First-principles data

hybrid DFT (HSE06) run on wurtzite GaN (P63mc), As on N's site next to C on N's site finished: net spin magnetic moment ms at defect charge +3 = 0 Bohr magnetons, net spin magnetic moment ms at defect charge +2 = 1 Bohr magnetons, net spin magnetic moment ms at defect charge +1 = 0 Bohr magnetons, net spin magnetic moment ms at defect charge 0 = 1 Bohr magnetons, net spin magnetic moment ms at defect charge -1 = 0 Bohr magnetons
hybrid DFT (HSE06) run on β-Si3N4 (P63/m), P on Si's site next to Ti on Si's site (remark: some electrons of P_Si–Ti_Si(-4) may be the host's own; P_Si–Ti_Si(-4) may not be converged) finished: net spin magnetic moment ms at defect charge -4 = 1 Bohr magnetons